Compound; Space group; Method; Net magnetic moment [μB per formula unit]
CuRu; P-3m1, No. 164; r2SCAN; 0.00
Os2LaB2; Fddd, No. 70; r2SCAN; 0.00
Al11Ir7Os3; Cmmm, No. 65; r2SCAN; 0.00
Cs7KTl4Mn4Br12Cl12; Cm; r²SCAN+rVV10; 0.00